Calculated properties

Formula & Space group & Functional & Result \\
\hline
monoclinic Sn$_4$SbTeSe$_2$ & P2/m, No. 10 & r2SCAN+rVV10 & electric field gradient (EFG) V$_{zz}$ at antimony nuclei 3.52 ×10²¹ V/m²; EFG asymmetry parameter η at the Sb site 0.03; Sb quadrupolar coupling constant C$_Q$ (absolute value) 46.3 MHz; position of the highest-frequency peak in the antimony NQR spectrum 13.9 MHz; electric field gradient (EFG) V$_{zz}$ at tellurium nuclei 3.63 ×10²¹ V/m²; EFG asymmetry parameter η at the Te site 0.53 \\
cubic Ti$_3$Ni$_{20}$B$_6$ & Fm-3m, No. 225 & r²SCAN & electric field gradient (EFG) V$_{zz}$ at boron nuclei 0.22 ×10²¹ V/m²; EFG asymmetry parameter η at the B site 0.00; B quadrupolar coupling constant C$_Q$ (absolute value) 0.214 MHz; position of the highest-frequency peak in the boron NQR spectrum 0.107 MHz \\
cubic RaSrZrSnO$_6$ & F-43m, No. 216 & r²SCAN & electric field gradient (EFG) V$_{zz}$ at radium nuclei 0.00 ×10²¹ V/m²; electric field gradient (EFG) V$_{zz}$ at strontium nuclei 0.00 ×10²¹ V/m²; electric field gradient (EFG) V$_{zz}$ at zirconium nuclei 0.00 ×10²¹ V/m²; electric field gradient (EFG) V$_{zz}$ at tin nuclei 0.00 ×10²¹ V/m²; electric field gradient (EFG) V$_{zz}$ at oxygen nuclei 4.66 ×10²¹ V/m²; EFG asymmetry parameter η at the O site 0.51 \\
LaCuSi & I41md & r²SCAN & electric field gradient (EFG) V$_{zz}$ at lanthanum nuclei -6.94 ×10²¹ V/m²; EFG asymmetry parameter η at the La site 0.49; La quadrupolar coupling constant C$_Q$ (absolute value) 34.6 MHz; position of the highest-frequency peak in the lanthanum NQR spectrum 7.22 MHz; electric field gradient (EFG) V$_{zz}$ at copper nuclei 9.44 ×10²¹ V/m²; EFG asymmetry parameter η at the Cu site 0.03 \\
tetragonal La$_5$Sn$_2$Sb & I4/mcm, No. 140 & r²SCAN & electric field gradient (EFG) V$_{zz}$ at tin nuclei 11.7 ×10²¹ V/m²; EFG asymmetry parameter η at the Sn site 0.83; electric field gradient (EFG) V$_{zz}$ at antimony nuclei 0.03 ×10²¹ V/m² \\
hexagonal Sc$_3$RuAl$_3$Sn$_2$ & P-62m, No. 189 & r²SCAN & electric field gradient (EFG) V$_{zz}$ at scandium nuclei -1.80 ×10²¹ V/m²; EFG asymmetry parameter η at the Sc site 0.63; Sc quadrupolar coupling constant C$_Q$ (absolute value) 9.59 MHz; position of the highest-frequency peak in the scandium NQR spectrum 1.97 MHz; electric field gradient (EFG) V$_{zz}$ at ruthenium nuclei -0.52 ×10²¹ V/m²; EFG asymmetry parameter η at the Ru site 0.00 \\
tetragonal Pd$_5$SnP & P4/mmm, No. 123 & r²SCAN & electric field gradient (EFG) V$_{zz}$ at tin nuclei 2.86 ×10²¹ V/m²; EFG asymmetry parameter η at the Sn site 0.00; electric field gradient (EFG) V$_{zz}$ at phosphorus nuclei 0.67 ×10²¹ V/m²; EFG asymmetry parameter η at the P site 0.00 \\
Fe2AsP & Pmc21 & r²SCAN & electric field gradient (EFG) V$_{zz}$ at arsenic nuclei -8.94 ×10²¹ V/m²; EFG asymmetry parameter η at the As site 0.16; As quadrupolar coupling constant C$_Q$ (absolute value) 67.2 MHz; position of the highest-frequency peak in the arsenic NQR spectrum 33.7 MHz; electric field gradient (EFG) V$_{zz}$ at phosphorus nuclei -4.25 ×10²¹ V/m²; EFG asymmetry parameter η at the P site 0.44 \\
cubic LaVF$_6$ & Fm-3m, No. 225 & r2SCAN+U & electric field gradient (EFG) V$_{zz}$ at lanthanum nuclei 0.38 ×10²¹ V/m²; EFG asymmetry parameter η at the La site 0.00; La quadrupolar coupling constant C$_Q$ (absolute value) 1.91 MHz; position of the highest-frequency peak in the lanthanum NQR spectrum 0.410 MHz; electric field gradient (EFG) V$_{zz}$ at vanadium nuclei 8.50 ×10²¹ V/m²; EFG asymmetry parameter η at the V site 0.00 \\
monoclinic K$_2$Zn$_2$CrSe$_4$ & C2/m, No. 12 & r2SCAN+rVV10 & electric field gradient (EFG) V$_{zz}$ at potassium nuclei 0.82 ×10²¹ V/m²; EFG asymmetry parameter η at the K site 0.65; K quadrupolar coupling constant C$_Q$ (absolute value) 1.20 MHz; position of the highest-frequency peak in the potassium NQR spectrum 0.639 MHz; electric field gradient (EFG) V$_{zz}$ at zinc nuclei 2.66 ×10²¹ V/m²; EFG asymmetry parameter η at the Zn site 0.89 \\
monoclinic cesium superoxide (CsO$_2$) & C2/m, No. 12 & r²SCAN & electric field gradient (EFG) V$_{zz}$ at cesium nuclei 3.25 ×10²¹ V/m²; EFG asymmetry parameter η at the Cs site 0.46; Cs quadrupolar coupling constant C$_Q$ (absolute value) 0.269 MHz; position of the highest-frequency peak in the cesium NQR spectrum 0.056 MHz; electric field gradient (EFG) V$_{zz}$ at oxygen nuclei -24.1 ×10²¹ V/m²; EFG asymmetry parameter η at the O site 0.87 \\
cubic Fr$_2$AgSbCl$_6$ & Fm-3m, No. 225 & r2SCAN+rVV10 & electric field gradient (EFG) V$_{zz}$ at francium nuclei 0.00 ×10²¹ V/m²; electric field gradient (EFG) V$_{zz}$ at silver nuclei 0.00 ×10²¹ V/m²; electric field gradient (EFG) V$_{zz}$ at antimony nuclei 0.00 ×10²¹ V/m²; electric field gradient (EFG) V$_{zz}$ at chlorine nuclei 13.4 ×10²¹ V/m²; EFG asymmetry parameter η at the Cl site 0.00; Cl quadrupolar coupling constant C$_Q$ (absolute value) 26.4 MHz \\
KYBeTe3 & Cmcm & r2SCAN+rVV10 & electric field gradient (EFG) V$_{zz}$ at potassium nuclei 0.33 ×10²¹ V/m²; EFG asymmetry parameter η at the K site 0.37; K quadrupolar coupling constant C$_Q$ (absolute value) 0.483 MHz; position of the highest-frequency peak in the potassium NQR spectrum 0.247 MHz; electric field gradient (EFG) V$_{zz}$ at yttrium nuclei 3.37 ×10²¹ V/m²; EFG asymmetry parameter η at the Y site 0.40 \\
Pd14InSb & P4/mmm & r²SCAN & electric field gradient (EFG) V$_{zz}$ at indium nuclei -2.25 ×10²¹ V/m²; EFG asymmetry parameter η at the In site 0.00; In quadrupolar coupling constant C$_Q$ (absolute value) 42.0 MHz; position of the highest-frequency peak in the indium NQR spectrum 7.00 MHz; electric field gradient (EFG) V$_{zz}$ at antimony nuclei -4.51 ×10²¹ V/m²; EFG asymmetry parameter η at the Sb site 0.00 \\
rhombohedral K$_4$BeAs$_2$ & R-3m, No. 166 & r2SCAN+rVV10 & electric field gradient (EFG) V$_{zz}$ at beryllium nuclei -1.15 ×10²¹ V/m²; EFG asymmetry parameter η at the Be site 0.00; Be quadrupolar coupling constant C$_Q$ (absolute value) 1.47 MHz; position of the highest-frequency peak in the beryllium NQR spectrum 0.737 MHz; electric field gradient (EFG) V$_{zz}$ at arsenic nuclei -3.51 ×10²¹ V/m²; EFG asymmetry parameter η at the As site 0.00 \\
trigonal LiSrScCl$_6$ & P-31c, No. 163 & r2SCAN+rVV10 & electric field gradient (EFG) V$_{zz}$ at chlorine nuclei 5.27 ×10²¹ V/m²; EFG asymmetry parameter η at the Cl site 0.70; Cl quadrupolar coupling constant C$_Q$ (absolute value) 10.4 MHz; position of the highest-frequency peak in the chlorine NQR spectrum 5.61 MHz \\
orthorhombic Cs$_5$Au$_2$HCl & Cmcm, No. 63 & r2SCAN+rVV10 & electric field gradient (EFG) V$_{zz}$ at hydrogen nuclei 0.10 ×10²¹ V/m²; EFG asymmetry parameter η at the H site 0.05; H quadrupolar coupling constant C$_Q$ (absolute value) 0.0067 MHz; position of the highest-frequency peak in the hydrogen NQR spectrum 0.0051 MHz; electric field gradient (EFG) V$_{zz}$ at chlorine nuclei -0.88 ×10²¹ V/m²; EFG asymmetry parameter η at the Cl site 0.00 \\
monoclinic Sc$_3$Co$_2$Ga$_7$ & P2/m, No. 10 & r²SCAN & electric field gradient (EFG) V$_{zz}$ at cobalt nuclei -1.04 ×10²¹ V/m²; EFG asymmetry parameter η at the Co site 0.05; Co quadrupolar coupling constant C$_Q$ (absolute value) 10.5 MHz; position of the highest-frequency peak in the cobalt NQR spectrum 2.25 MHz \\
hexagonal V$_4$AuGaN$_2$ & P-6m2, No. 187 & r²SCAN & electric field gradient (EFG) V$_{zz}$ at gallium nuclei -14.4 ×10²¹ V/m²; EFG asymmetry parameter η at the Ga site 0.00; Ga quadrupolar coupling constant C$_Q$ (absolute value) 59.4 MHz; position of the highest-frequency peak in the gallium NQR spectrum 29.7 MHz; electric field gradient (EFG) V$_{zz}$ at nitrogen nuclei -0.09 ×10²¹ V/m²; EFG asymmetry parameter η at the N site 0.00 \\
EuZn11 & I41/amd & r²SCAN & electric field gradient (EFG) V$_{zz}$ at europium nuclei -1.09 ×10²¹ V/m²; EFG asymmetry parameter η at the Eu site 0.00; Eu quadrupolar coupling constant C$_Q$ (absolute value) 23.8 MHz; position of the highest-frequency peak in the europium NQR spectrum 7.15 MHz \\
K3ScS3 & C2/m & r2SCAN+rVV10 & electric field gradient (EFG) V$_{zz}$ at scandium nuclei 3.68 ×10²¹ V/m²; EFG asymmetry parameter η at the Sc site 0.08; Sc quadrupolar coupling constant C$_Q$ (absolute value) 19.6 MHz; position of the highest-frequency peak in the scandium NQR spectrum 4.19 MHz \\
TiCo6P4 & P-6m2 & r²SCAN & electric field gradient (EFG) V$_{zz}$ at titanium nuclei -1.56 ×10²¹ V/m²; EFG asymmetry parameter η at the Ti site 0.00; Ti quadrupolar coupling constant C$_Q$ (absolute value) 9.34 MHz; position of the highest-frequency peak in the titanium NQR spectrum 2.00 MHz \\
orthorhombic CsRbPtTe$_2$ & Imm2, No. 44 & r2SCAN+rVV10 & electric field gradient (EFG) V$_{zz}$ at cesium nuclei 7.55 ×10²¹ V/m²; EFG asymmetry parameter η at the Cs site 0.56; Cs quadrupolar coupling constant C$_Q$ (absolute value) 0.626 MHz; position of the highest-frequency peak in the cesium NQR spectrum 0.130 MHz; electric field gradient (EFG) V$_{zz}$ at rubidium nuclei 3.48 ×10²¹ V/m²; EFG asymmetry parameter η at the Rb site 0.79 \\
HfTiN2 & P4/mmm & r²SCAN & electric field gradient (EFG) V$_{zz}$ at hafnium nuclei -2.02 ×10²¹ V/m²; EFG asymmetry parameter η at the Hf site 0.00; Hf quadrupolar coupling constant C$_Q$ (absolute value) 165 MHz; position of the highest-frequency peak in the hafnium NQR spectrum 35.3 MHz; electric field gradient (EFG) V$_{zz}$ at titanium nuclei -0.49 ×10²¹ V/m²; EFG asymmetry parameter η at the Ti site 0.00 \\
rhombohedral Ra$_2$CaC$_6$O$_6$N$_6$ & R-3, No. 148 & r²SCAN & electric field gradient (EFG) V$_{zz}$ at radium nuclei 31.3 ×10²¹ V/m²; EFG asymmetry parameter η at the Ra site 0.00; electric field gradient (EFG) V$_{zz}$ at calcium nuclei -2.17 ×10²¹ V/m²; EFG asymmetry parameter η at the Ca site 0.00; Ca quadrupolar coupling constant C$_Q$ (absolute value) 2.14 MHz; position of the highest-frequency peak in the calcium NQR spectrum 0.458 MHz \\
tetragonal Mn$_3$NiPd$_{12}$ & P4/mmm, No. 123 & r²SCAN & electric field gradient (EFG) V$_{zz}$ at nickel nuclei 4.38 ×10²¹ V/m²; EFG asymmetry parameter η at the Ni site 0.00; Ni quadrupolar coupling constant C$_Q$ (absolute value) 17.2 MHz; position of the highest-frequency peak in the nickel NQR spectrum 8.58 MHz \\
orthorhombic PdAs & Pnma, No. 62 & r²SCAN & electric field gradient (EFG) V$_{zz}$ at arsenic nuclei 4.88 ×10²¹ V/m²; EFG asymmetry parameter η at the As site 0.47; As quadrupolar coupling constant C$_Q$ (absolute value) 36.7 MHz; position of the highest-frequency peak in the arsenic NQR spectrum 19.0 MHz \\
monoclinic Ag$_3$InCl$_8$ & C2/m, No. 12 & r2SCAN+rVV10 & electric field gradient (EFG) V$_{zz}$ at indium nuclei 5.49 ×10²¹ V/m²; EFG asymmetry parameter η at the In site 0.38; In quadrupolar coupling constant C$_Q$ (absolute value) 103 MHz; position of the highest-frequency peak in the indium NQR spectrum 16.9 MHz \\
tetragonal Mo$_4$MnSi$_3$ & I4/mcm, No. 140 & r²SCAN & electric field gradient (EFG) V$_{zz}$ at molybdenum nuclei -4.56 ×10²¹ V/m²; EFG asymmetry parameter η at the Mo site 0.22; Mo quadrupolar coupling constant C$_Q$ (absolute value) 2.43 MHz; position of the highest-frequency peak in the molybdenum NQR spectrum 0.721 MHz; electric field gradient (EFG) V$_{zz}$ at manganese nuclei -4.14 ×10²¹ V/m²; EFG asymmetry parameter η at the Mn site 0.05 \\
Ca4LaMg5 & P4/mmm & r²SCAN & electric field gradient (EFG) V$_{zz}$ at lanthanum nuclei -1.18 ×10²¹ V/m²; EFG asymmetry parameter η at the La site 0.00; La quadrupolar coupling constant C$_Q$ (absolute value) 5.88 MHz; position of the highest-frequency peak in the lanthanum NQR spectrum 1.26 MHz \\
monoclinic TlCuHgSe$_2$ & P2/c, No. 13 & r2SCAN+rVV10 & electric field gradient (EFG) V$_{zz}$ at thallium nuclei 4.22 ×10²¹ V/m²; electric field gradient (EFG) V$_{zz}$ at copper nuclei -8.66 ×10²¹ V/m²; EFG asymmetry parameter η at the Cu site 0.16; Cu quadrupolar coupling constant C$_Q$ (absolute value) 46.1 MHz; position of the highest-frequency peak in the copper NQR spectrum 23.1 MHz \\
monoclinic Sr$_3$Pd$_3$Cu & C2/m, No. 12 & r²SCAN & electric field gradient (EFG) V$_{zz}$ at copper nuclei 1.65 ×10²¹ V/m²; EFG asymmetry parameter η at the Cu site 0.29; Cu quadrupolar coupling constant C$_Q$ (absolute value) 8.78 MHz; position of the highest-frequency peak in the copper NQR spectrum 4.45 MHz \\